Calculated properties

MgMnSi2O6 (space group C2/c) / r²SCAN+U / conventional cell volume 457.6 Å³ / number of atoms in the cell 40
monoclinic K2AgVO5 (space group P21/m) / r²SCAN+rVV10 / conventional cell volume (Z = 2) 312.8 Å³
CsCl-type NiAl / PET-OMAD-S (machine-learned potential) / conventional cell volume 23.47 Å³ / number of formula units Z 1 / volume per atom 11.73 Å³
Hg6S2Se3Te (space group Pm) / PET-MAD-S 1.6 (machine-learned potential) / conventional cell volume 352.9 Å³ / number of formula units Z 1 / volume per atom 29.41 Å³
orthorhombic Ga3AsP2 (space group Cmc21) / HSE06+D3 / conventional cell volume (Z = 4) 490.6 Å³
Pb6Zn4Se4TeS5 (space group Pm) / r²SCAN / conventional cell volume 527.8 Å³ / number of formula units Z 1
monoclinic K3SmAs2S8 (space group C2/c) / BEEF-vdW / conventional cell volume 1645 Å³ / number of formula units Z 4
monoclinic Bi3SbBrCl3 (space group C2/m) / r²SCAN+rVV10 / conventional cell volume 1019 Å³ / number of formula units Z 4
half-Heusler MgAuSn / WC / conventional cell volume (12 atoms) 265.8 Å³ / volume per atom 22.15 Å³
rhombohedral Mg3Ag4Al (space group R-3m) / r²SCAN / conventional cell volume (hexagonal axes) 417.8 Å³ / number of atoms in the cell 24
monoclinic C2HCl5 (space group P21/c) / r²SCAN+D3(BJ) / conventional cell volume 656.8 Å³ / number of formula units Z 4 / volume per atom 20.53 Å³
monoclinic TiGe2O6 (space group C2) / MACE-MPA-0 (machine-learned potential) / conventional cell volume 294.0 Å³ / number of formula units Z 2